DFT results

With r2SCAN+rVV10 shifted to the HSE06 gap, we obtain for C6H8CdI2N4 (C2/c) a refractive index along the b axis at 589 nm of 1.85, a 589 nm refractive index along an indicatrix axis inclined at 4° to a of 1.90 and a RI at 589 nm (close to the ab-plane normal) of 1.93.
With r2SCAN, we obtain for Ti₂In₅/O-terminated diamond(100) an interfacial energy of -3.42 J m⁻².
With HSE06, we obtain for orthorhombic NpCa₂O₅ (Cmcm) a calculated band-gap energy of 3.88 eV.
With r2SCAN, we obtain for tetragonal In₅Co₂Mg (P4₂/m) (remark: metallic, and in good metals electrons carry most of the heat) a ratio of bulk modulus to shear modulus of 1.66, a longitudinal wave speed c_L of 4.46 km s⁻¹, a speed of sound (transverse waves) of 2.58 km s⁻¹, an average elastic wave velocity v_m of 2.86 km s⁻¹, a Θ_D of 314 K and a κ_min of 0.72 W/m-K.
Calculations on tetragonal Tc₂Nb₃ (P4/mmm) with r2SCAN+rVV10 yield an atomic volume of 16.3 Å^3/atom.
With PBEsol, we obtain for PdGe2 (Cmce) a Debye temperature Θ_D from the average sound velocity of 270.9 K.
Calculations on tetragonal In₃Ru (P4₂/mnm) with r2SCAN yield a Ru RMS displacement per axis at 298 K of 0.064 Å and an In RMS displacement per axis at 298 K of 0.094 Å.
Calculations on orthorhombic Ba₂SbTeSe₅ (Cmc2₁) with r2SCAN+rVV10 yield a Drude plasma frequency of 3.02 eV, a root mean square (RMS) electron velocity on the Fermi surface of 10.0 ×10⁵ m/s, a product of electrical resistivity ρ and carrier mean free path λ of 54.2 ×10⁻¹⁶ Ω m², a lowest Drude plasma frequency of 0.23 eV, a ħω_p (max) of 5.21 eV and a resistivity–mean free path product along the best axis of 18.1 ×10⁻¹⁶ Ω m².
Calculations on orthorhombic Sn₃AuSr₂ (Fmmm) with r2SCAN yield a real dielectric function ε_1(633 nm) of 3.8 and an imaginary part of the dielectric constant at a wavelength of 633 nm of 25.
Calculations on tetragonal NiLi₂OF₂ (I4/mmm) with r2SCAN+rVV10 yield a net magnetization of 0.00 μB/atom.
With r2SCAN, we obtain for orthorhombic Ga₉Pt₄Sc₁₁ (Cmmm) a Fermi-level density of states g(E_F) in the presence of SOC of 0.44 per eV per atom.
Calculations on rhombohedral Co₈VZr₃ (R3m) with r2SCAN yield a relative change in magnetic moment per unit volumetric strain, (dM/M)/(dV/V) of 1.86 and an incompressibility K of 163 GPa.
Calculations on Fm-3m BaS(100) on P21/c TaON(11-1) with r2SCAN+rVV10 with HSE06 band edges yield a VBO (BaS relative to TaON) of 0.648 eV and a CBO (BaS relative to TaON) of 0.636 eV.
Calculations on orthorhombic Pt₂Co₇B (Cmcm) with r2SCAN yield a site magnetic moment (max.) of 2.05 Bohr magnetons, a saturation magnetization of 1.37 T, a modulus of the electron spin polarization P(E_F) of 54 % and an energy by which FM order is favored over the best competing order of 31 meV per magnetic atom.
With PBEsol, we obtain for orthorhombic Zn₂Hg₂CdSe₅ (Imm2) an atomic volume of 26.0 Å^3/atom.
Calculations on a tin dopant on an indium site (Sn_{In}) in zinc-blende InAs (F4̄3m) with HSE06 (remark: further charges may be stable) yield a trap level E_t − E_v (0/+1) of 0.43 eV and a trap depth E_c − E_t (0/+1) of 0.00 eV.
With r2SCAN, we obtain for hexagonal PtYP (P6₃/mmc) a calculated band gap with SOC of 0.00 eV.
With r2SCAN, we obtain for the (010) surface plane of orthorhombic Cu₃Se₂S (Cmcm) a work function of 5.10 eV.
With r2SCAN with HSE06 band edges, we obtain for a missing tellurium atom (v_{Te}) in orthorhombic RuTe₂ (remark: further charges may be stable) a ZPL for capture of a valence-band hole (initial charge state -2) of 0.67 eV, a lattice reorganization energy λ (h⁺ capture, initial q = -2) of 0.06 eV, an emission maximum assuming radiative hole capture by a center of charge -2 of 0.61 eV and an emission linewidth at 300 K for hole capture by the -2 charge state of 0.13 eV.
Calculations on hexagonal ScF₃ (P6/mmm) with HSE06 yield a calculated smallest direct gap of 9.16 eV and a calculated band gap with SOC of 8.79 eV.
Calculations on rhombohedral Ga₂O₃(0001)/hexagonal Li₃As(0001) with r2SCAN+rVV10 yield a work of separation W_sep of 1.75 J m⁻², a minimum interfacial distance of 1.87 Å and an interface dipole (ID) of 1.56 eV.
Calculations on Cu5Au6Sb (P2/m) with r2SCAN yield a worst-axis resistivity scaling figure of merit ρ_0 × λ of 14.3 ×10⁻¹⁶ Ω m².
With TPSSh, we obtain for orthorhombic AlZn₂NS₂ (Cmc2₁) a calculated band-gap energy of 3.27 eV.
With r2SCAN+rVV10, we obtain for tetragonal SnSr₄Te₅ (I4) a V_zz(Sr) of 0.61 ×10²¹ V/m², a η_Q(Sr) of 0.56, a Sr NQCC (absolute value) of 4.50 MHz, a highest pure quadrupole resonance frequency of strontium of 0.731 MHz, a V_zz(Sn) of -7.10 ×10²¹ V/m² and a η_Q(Sn) of 0.00.
Calculations on the (100) surface plane of tetragonal GaInZnSe₄ (I4̄) (top layer 2 Se, then ZnInGa, from the bulk band edges) with HSE06 yield a surface ionization energy of 6.87 eV.
Calculations on Cr2GeC MAX phase (P63/mmc) with PBE yield a bulk modulus of 183 GPa. Experiment gives it a bulk modulus of 165 GPa (sound velocities).
With r2SCAN, we obtain for tetragonal SnAu₆Mg (P4/mmm) an unscreened Drude plasma energy of 6.75 eV, a minimum Drude plasma frequency over polarization directions of 6.41 eV, a plasmonic figure of merit −ε′/ε″ at 633 nm of 1.2, a percentage of solar radiation absorbed by an opaque slab of 24 %, a luminous transmittance T_lum for a 10 nm thin film of 32 % and a hyperbolic window width of 0.00 eV.
With r2SCAN+rVV10, we obtain for UOICl (R3m) an atomic volume of 24.7 Å^3/atom.
Calculations on holes in Ca2Ag3TaO6 (C2/m) with HSE06 + SOC yield a S (600 K, doping 1e+18 cm⁻³) of 843 μV/K, a S (600 K, doping 1e+19 cm⁻³) of 644 μV/K, a S (600 K, doping 1e+20 cm⁻³) of 446 μV/K and a S (600 K, doping 1e+21 cm⁻³) of 246 μV/K.
With r2SCAN+rVV10, we obtain for glassy Ti₂₈.₃Bi₃.₃W₁.₇O₆₆.₇ (remark: a learned potential made the glass) an average Born effective charge of Bi of 4.83 e, an average Born effective charge of O of -2.70 e, an average Born effective charge of Ti of 5.35 e and an average Born effective charge of W of 7.11 e.
With r2SCAN, we obtain for the (110) surface plane of cubic InIrY₄ (F4̄3m) (top layer Y₆Ir₂In₂, then In) a work function of 3.15 eV.
Calculations on monoclinic RuGaO₄ (P2₁/c) with r2SCAN yield an atomic volume of 10.3 Å^3/atom.